{"compound": "tetragonal LaRhAl6", "space_group": "P4/mmm, No. 123", "method": "r2SCAN meta-GGA", "density [g/cc]": 4.36, "energy relative to competing phases [meV/atom]": 17, "cohesive energy per atom [eV atom⁻¹]": 4.46, "N(EF) [per eV per atom]": 0.28}
{"compound": "monoclinic Cd6ZnSb2Te4", "space_group": "C2, No. 5", "method": "r2SCAN+rVV10", "density [g/cc]": 5.94, "energy relative to competing phases [meV/atom]": 28, "cohesive energy per atom [eV atom⁻¹]": 2.26}
{"compound": "NiHf2O6", "space_group": "P42/mnm", "method": "r2SCAN+U", "density [g/cc]": 8.42}
{"compound": "amorphous Ga30Ge25Se33Te12", "method": "r2SCAN+rVV10", "remark": "a learned potential made the glass", "density [g/cc]": 5.07}
{"compound": "monoclinic Ti3S4Te2", "space_group": "C2/m, No. 12", "method": "r2SCAN+D3(BJ)", "density [g/cc]": 4.239, "mean nearest-neighbor separation [Å]": 2.456, "lattice parameter a [Å]": 14.87, "lattice constant b [Å]": 3.460, "c-axis lattice parameter [Å]": 8.548, "β (conventional cell) [deg]": 110.1}
{"compound": "Rb2Ni(SO4)2·6H2O", "space_group": "P21/c", "method": "r2SCAN meta-GGA", "density [g/cc]": 2.62, "energy relative to competing phases [meV/atom]": -10, "cohesive energy per atom [eV atom⁻¹]": 3.94}
{"compound": "MnGa3O6", "space_group": "P-1", "method": "r2SCAN+U", "density [g/cc]": 5.58, "energy relative to competing phases [meV/atom]": 11}
{"compound": "a-Sb21Te59S20 (at.%)", "method": "r2SCAN+rVV10", "remark": "a learned potential made the glass", "density [g/cc]": 5.326, "Young's modulus [GPa]": 19.282, "average coordination number Z": 2.403, "mean bond length [Å]": 2.739, "formation energy [eV atom⁻¹]": -0.006}
{"compound": "trigonal Hf4In3C2", "space_group": "P3m1, No. 156", "method": "r2SCAN meta-GGA", "density [g/cc]": 10.73, "energy relative to competing phases [meV/atom]": 85, "cohesive energy per atom [eV atom⁻¹]": 5.96, "N(EF) [per eV per atom]": 0.42}
{"compound": "orthorhombic Ba7In2SbN2", "space_group": "Cmmm, No. 65", "method": "r2SCAN+rVV10", "density [g/cc]": 5.56}
{"compound": "monoclinic Zn2Sn3O8", "space_group": "C2/m, No. 12", "method": "r2SCAN meta-GGA", "density [g/cc]": 6.36, "energy relative to competing phases [meV/atom]": 84, "cohesive energy per atom [eV atom⁻¹]": 4.44}
{"compound": "triclinic As16O41", "space_group": "P1, No. 1", "method": "r2SCAN meta-GGA", "density [g/cc]": 4.41, "energy relative to competing phases [meV/atom]": 36, "cohesive energy per atom [eV atom⁻¹]": 3.96}
{"compound": "a-Sb38Se62 (at.%)", "method": "r2SCAN+rVV10", "remark": "a learned potential made the glass", "density [g/cc]": 5.25}
{"compound": "orthorhombic Au2Ga", "space_group": "Pnma, No. 62", "method": "r2SCAN meta-GGA", "density [g/cc]": 14.02, "cohesive energy per atom [eV atom⁻¹]": 3.41, "N(EF) [per eV per atom]": 0.283}
{"compound": "orthorhombic CsHg2TlSe4", "space_group": "I222, No. 23", "method": "r2SCAN meta-GGA", "density [g/cc]": 6.191, "mean nearest-neighbor separation [Å]": 2.661, "lattice parameter a [Å]": 6.986, "lattice constant b [Å]": 8.589, "c-axis lattice parameter [Å]": 9.426, "average nearest-neighbor distance around Se (CN = 2) [Å]": 2.583}
{"compound": "Cr3SiTe4", "space_group": "Cmmm", "method": "r2SCAN meta-GGA", "density [g/cc]": 4.65, "energy relative to competing phases [meV/atom]": 278, "cohesive energy per atom [eV atom⁻¹]": 3.17, "N(EF) [per eV per atom]": 0.27}